DFT results

formula; symmetry; functional; N(E_F) [per eV per atom]
tetragonal Ca2 Ga3 Ge1 Ni4; P-4m2; r2SCAN meta-GGA; 0.57
rhombohedral Au; R-3m; r2SCAN meta-GGA; 0.27